Computed values

1. YCu2As2 [P-3m1]: r2SCAN meta-GGA cell volume (5 atoms) 92.91 Å³
2. CrRu2 [No. 12]: r2SCAN meta-GGA cell volume 160.3 Å³, number of formula units Z 4, volume per atom 13.36 Å³
3. BaSrPdZn [No. 160]: DFT (PBEsol) cell volume (hexagonal axes, 12 atoms) 407.0 Å³, volume per atom 33.92 Å³
4. Mn2Pt6Ni [No. 69]: PET-OMat-S (machine-learned potential) (remark: not the ground state) cell volume 525.3 Å³, number of atoms in the cell 36
5. Ga2B2N3As [No. 25]: rVV10 cell volume (Z = 1) 118.5 Å³
6. A15 V3Ir [Pm-3n]: HSE06 hybrid DFT cell volume 106.0 Å³, number of atoms in the cell 8, volume per atom 13.25 Å³
7. BaPd2As2 [P4/mmm]: r2SCAN+rVV10 cell volume 109.0 Å³, number of formula units Z 1
8. ZrWSn2Se4S4 [No. 2]: PET-MAD-S 1.6 (machine-learned potential) cell volume (Z = 1) 300.5 Å³
9. KNaAl2Br8 [No. 148]: r2SCAN+rVV10 cell volume (hexagonal axes) 1120 Å³, number of formula units Z 3
10. CdPbP2 [No. 122]: DFT (PBEsol) cell volume (16 atoms) 424.7 Å³, volume per atom 26.54 Å³
11. ZrTaO3F3 [No. 62]: r2SCAN+rVV10 cell volume (Z = 4) 511.4 Å³
12. NaFeTi3O8 [No. 8]: r2SCAN+U cell volume 291.2 Å³, number of atoms in the cell 26, volume per atom 11.20 Å³
13. Ba2Cu2Zn15 [No. 166]: r2SCAN meta-GGA cell volume (hexagonal axes) 980.4 Å³, number of atoms in the cell 57
14. BaPdO3 [No. 182]: SevenNet-0 (machine-learned potential) cell volume (Z = 2) 179.4 Å³
15. YPd2Al [No. 194]: r2SCAN+SOC cell volume (8 atoms) 149.7 Å³
16. UAl2 [Fd-3m]: PET-OMat-S (machine-learned potential) cell volume (24 atoms) 460.2 Å³
17. wurtzite H4NF: vdW-DF-cx cell volume (Z = 2) 120.4 Å³
18. plumbous oxide [No. 225]: SevenNet-l3i5 (machine-learned potential) cell volume 145.3 Å³, number of atoms in the cell 8
19. 2H delafossite copper(I) gallium oxide: DFT (PBEsol) cell volume 87.53 Å³, number of formula units Z 2, volume per atom 10.94 Å³
20. RhAl3 [No. 223]: TM cell volume (8 atoms) 114.9 Å³
21. Co4Fe [R-3m]: EAM (force field) cell volume (hexagonal axes) 168.2 Å³, number of formula units Z 3
22. Ta2Nb2MoC5 [No. 166]: r2SCAN+rVV10 cell volume (hexagonal axes) 329.5 Å³, number of formula units Z 3
23. Sc4Au6LiCu [No. 107]: SevenNet-0 (machine-learned potential) cell volume 437.7 Å³, number of atoms in the cell 24
24. L10 NiFe: DFT (PBEsol) cell volume (2 atoms) 21.52 Å³
25. LaB2C2 [No. 140]: r2SCAN meta-GGA cell volume 232.5 Å³, number of formula units Z 4
26. Tl2USnTe4 [P2/m]: r2SCAN+rVV10 cell volume 279.0 Å³, number of formula units Z 1
27. Th7B2C3 [No. 10]: r2SCAN meta-GGA cell volume 263.0 Å³, number of formula units Z 1, volume per atom 21.92 Å³
28. CmC2 [No. 63]: r2SCAN meta-GGA cell volume 155.6 Å³, number of atoms in the cell 12
29. nickel(II) metaphosphate [No. 162]: DFT (PBEsol) (remark: not the ground state) cell volume 75.88 Å³, number of atoms in the cell 9
30. NbSe2Cl2 [No. 12]: HSE06+D3(BJ) cell volume (Z = 4) 437.6 Å³, volume per atom 21.88 Å³
31. MnZnGa4O8 [No. 216]: DFT (PBEsol) cell volume (Z = 4) 592.1 Å³
32. wolfram: DFT (PBE) cell volume 32.30 Å³, number of atoms in the cell 2, volume per atom 16.15 Å³